Calculated properties

Q: What does r2SCAN give for Al3RuSi2Zr3 (P-62m, no. 189)?
A: The interband contribution to ε_2 at 0.5 eV is 51, the interband contribution to ε_2 at 0.75 eV is 37, the interband contribution to ε_2 at 1 eV is 34, the interband contribution to ε_2 at 1.25 eV is 22, the interband contribution to ε_2 at 1.5 eV is 20 and the interband contribution to ε_2 at 2 eV is 21.

Q: What does r2SCAN give for ordered Hf0.5Zr0.5C (R-3m, no. 166)?
A: The interband contribution to ε_2 at 3 eV is 10 and the interband contribution to ε_2 at 5 eV is 10.

Task: estimate the r2SCAN result for Ga3Gd5 (P4/ncc, no. 130).
Answer: interband contribution to ε_2 at 0.5 eV 49, interband contribution to ε_2 at 0.75 eV 44, interband contribution to ε_2 at 1 eV 39, interband contribution to ε_2 at 1.25 eV 32, interband contribution to ε_2 at 1.5 eV 25 and interband contribution to ε_2 at 2 eV 14

Task: estimate the r2SCAN result for Au2YZn (R-3m, no. 166).
Answer: interband contribution to ε_2 at 3 eV 7.1 and interband contribution to ε_2 at 5 eV 7.5

Task: estimate the r2SCAN result for Cu2Sc5Te (I4/mcm, no. 140).
Answer: interband contribution to ε_2 at 3 eV 8.3 and interband contribution to ε_2 at 5 eV 6.0

Q: What does r2SCAN give for BeCu (Pm-3m, no. 221)?
A: The interband contribution to ε_2 at 0.5 eV is 21, the interband contribution to ε_2 at 0.75 eV is 4.4, the interband contribution to ε_2 at 1 eV is 1.7, the interband contribution to ε_2 at 1.25 eV is 0.92, the interband contribution to ε_2 at 1.5 eV is 0.56 and the interband contribution to ε_2 at 2 eV is 0.27.

Q: What does r2SCAN give for IrOTi3 (Cmcm, no. 63)?
A: The interband contribution to ε_2 at 3 eV is 17 and the interband contribution to ε_2 at 5 eV is 9.8.

Task: estimate the r2SCAN result for MoZnZr2 (P4/mmm, no. 123).
Answer: interband contribution to ε_2 at 3 eV 26 and interband contribution to ε_2 at 5 eV 10

Task: estimate the r2SCAN result for NbFe2Ru (F-43m).
Answer: interband contribution to ε_2 at 3 eV 22 and interband contribution to ε_2 at 5 eV 11

Task: estimate the r²SCAN+rVV10 result for Ge5SbTe4 (I4/mmm).
Answer: interband contribution to ε_2 at 0.5 eV 93, interband contribution to ε_2 at 0.75 eV 88, interband contribution to ε_2 at 1 eV 88, interband contribution to ε_2 at 1.25 eV 133, interband contribution to ε_2 at 1.5 eV 89 and interband contribution to ε_2 at 2 eV 31

Q: What does r2SCAN give for RhPt6Cu5 (Immm)?
A: The interband contribution to ε_2 at 3 eV is 12 and the interband contribution to ε_2 at 5 eV is 4.7.

Q: What does r2SCAN give for Ta3NbW (C2/m)?
A: The interband contribution to ε_2 at 0.5 eV is 90, the interband contribution to ε_2 at 0.75 eV is 28, the interband contribution to ε_2 at 1 eV is 14, the interband contribution to ε_2 at 1.25 eV is 9.8, the interband contribution to ε_2 at 1.5 eV is 10 and the interband contribution to ε_2 at 2 eV is 15.

Task: estimate the r2SCAN result for AsCu2S4Zn (I-42m, no. 121).
Answer: interband contribution to ε_2 at 3 eV 7.0 and interband contribution to ε_2 at 5 eV 5.0

Task: estimate the r2SCAN result for FeRu2W (P4/mmm, no. 123).
Answer: interband contribution to ε_2 at 3 eV 32 and interband contribution to ε_2 at 5 eV 11

Q: What does r²SCAN+rVV10 give for La2YMgN (P4/mmm)?
A: The interband contribution to ε_2 at 0.5 eV is 43, the interband contribution to ε_2 at 0.75 eV is 27, the interband contribution to ε_2 at 1 eV is 17, the interband contribution to ε_2 at 1.25 eV is 14, the interband contribution to ε_2 at 1.5 eV is 15 and the interband contribution to ε_2 at 2 eV is 18.

Task: estimate the r²SCAN+U result for Cu3Fe4O12Zn (Im-3, no. 204).
Answer: interband contribution to ε_2 at 3 eV 7.4 and interband contribution to ε_2 at 5 eV 4.4

Q: What does r2SCAN give for NO5Sr2Ta2 (P4/mmm, no. 123)?
A: The interband contribution to ε_2 at 0.5 eV is 0.95, the interband contribution to ε_2 at 0.75 eV is 0.20, the interband contribution to ε_2 at 1 eV is 0.05, the interband contribution to ε_2 at 1.25 eV is 0.02, the interband contribution to ε_2 at 1.5 eV is 0.01 and the interband contribution to ε_2 at 2 eV is 0.13.

Q: What does r2SCAN give for N2SSiTi4 (P-6m2, no. 187)?
A: The interband contribution to ε_2 at 3 eV is 11 and the interband contribution to ε_2 at 5 eV is 9.0.

Task: estimate the r2SCAN result for dicobalt nitride (Pnnm, no. 58).
Answer: interband contribution to ε_2 at 3 eV 12 and interband contribution to ε_2 at 5 eV 8.7

Q: What does r2SCAN give for NaYB12 (Fm-3m)?
A: The interband contribution to ε_2 at 0.5 eV is 0.00, the interband contribution to ε_2 at 0.75 eV is 0.01, the interband contribution to ε_2 at 1 eV is 0.02, the interband contribution to ε_2 at 1.25 eV is 0.03, the interband contribution to ε_2 at 1.5 eV is 0.06 and the interband contribution to ε_2 at 2 eV is 0.42.

Task: estimate the r2SCAN result for AgCa5Ga2 (I4/mcm, no. 140).
Answer: interband contribution to ε_2 at 3 eV 2.8 and interband contribution to ε_2 at 5 eV 4.9

Q: What does r2SCAN give for Ag3Ga4MgSr2 (P-4m2, no. 115)?
A: The interband contribution to ε_2 at 0.5 eV is 75, the interband contribution to ε_2 at 0.75 eV is 41, the interband contribution to ε_2 at 1 eV is 28, the interband contribution to ε_2 at 1.25 eV is 21, the interband contribution to ε_2 at 1.5 eV is 18 and the interband contribution to ε_2 at 2 eV is 9.1.

Q: What does r2SCAN give for Sc4Mg3In (I4/mmm)?
A: The interband contribution to ε_2 at 3 eV is 8.0 and the interband contribution to ε_2 at 5 eV is 9.0.

Task: estimate the r²SCAN+rVV10 result for Bi2Pd2Sr (C2/m, no. 12).
Answer: interband contribution to ε_2 at 0.5 eV 15, interband contribution to ε_2 at 0.75 eV 18, interband contribution to ε_2 at 1 eV 17, interband contribution to ε_2 at 1.25 eV 16, interband contribution to ε_2 at 1.5 eV 17 and interband contribution to ε_2 at 2 eV 15